First-principles data

## Yb3H8 in P-31m
r²SCAN results
plasma energy ħω_p: 0.36 eV
root mean square (RMS) electron velocity on the Fermi surface: 0.18 ×10⁵ m/s
ρλ: 89.0 ×10⁻¹⁶ Ω m²
smallest intraband plasma frequency: 0.30 eV
max. plasma freq.: 0.39 eV
ρλ product along the best axis: 85.2 ×10⁻¹⁶ Ω m²

## IrRh5La8 in I-4
r²SCAN results
elastic stiffness C11: 97.8 GPa
elastic stiffness C12: 45.2 GPa
elastic stiffness C13: 45.3 GPa
elastic stiffness C33: 95.5 GPa
elastic stiffness C44: 13.9 GPa
elastic stiffness C66: 14.5 GPa

## AlIn4N4As in R3m, [0001] axis strained uniaxially by -2.4%
SG4 results
theoretical electronic band gap: 0.00 eV

## BiAg2 in Fd-3m
r²SCAN results
ε_2 at 3 eV excluding the intraband (Drude) term: 15
ε_2 at 5 eV excluding the intraband (Drude) term: 4.8

## PtNi2Ti in P4/mmm, ε_biax = +3% in the (001) plane
N12-SX results
mean Fermi velocity ⟨v_F⟩: 3.836 10⁵ m/s

## (101) GaPtY surface in Pnma, top layer YPt, then Y
r²SCAN results
vacuum work function: 3.24 eV

## Mo2YF11 in Ibam
r2SCAN+U results
volume per atom: 13.8 A^3/atom

## Ta9O25As in I-4, neutral O vacancy
r²SCAN results
vacancy-induced Δμ_tot: 0.00 μB

## BeZn4S5 in I-4m2
r²SCAN results
rms atomic displacement of zinc per Cartesian direction at 298 K: 0.098 Å
rms atomic displacement of beryllium per Cartesian direction at 298 K: 0.096 Å
rms atomic displacement of sulfur per Cartesian direction at 298 K: 0.085 Å

## CaGeSeO6 in P-31c, T = 600 K
r²SCAN results
ω at 50% κ_ph accumulation (100 nm grains): 110 cm⁻¹
ω at 90% κ_ph accumulation (100 nm grains): 305 cm⁻¹

## Li2Ni5MnO8 in Immm
r2SCAN+U results
incompressibility: 176 GPa

## HfTiAg10 in I4/mmm, +1% uniaxial strain along [001], other dimensions held
r²SCAN results
mean nearest-neighbour distance: 2.911 Å
minimum first-shell coordination distance d_min of Ag: 2.900 Å
longest Ag–X distance (X = first-shell neighbor): 2.958 Å

## V3Ge0.75Al0.25 in Pm-3n, statistically disordered mixed crystal
r²SCAN results
mean nearest-neighbour V–Ge distance: 2.66 Å
mean nearest-neighbour V–Al distance: 2.68 Å

## AuLaSb2 in P4/nmm
HSE06 results
lowest Γ-point phonon frequency excluding acoustic modes (imaginary reported as negative): 24.54 cm⁻¹

## Fe3Ti2Sc in P4/mmm
r²SCAN results
remark: metallic, and in good metals electrons carry most of the heat
Pugh's ratio B/G: 2.51
longitudinal wave velocity: 4.86 km/s
v_t: 2.48 km/s
average sound velocity: 2.78 km/s
θ_Debye: 338 K
theoretical minimum κ_L: 0.91 W m-1 K-1

## LaSn2Bi in P4/mmm
r2SCAN+rVV10 results
La-site V_zz: 2.02 ×10²¹ V/m²
η of the EFG at La: 0.00
magnitude of C_Q(La): 10.1 MHz
frequency of the uppermost La NQR line: 2.16 MHz
Sn-site V_zz: 18.5 ×10²¹ V/m²
η of the EFG at Sn: 0.00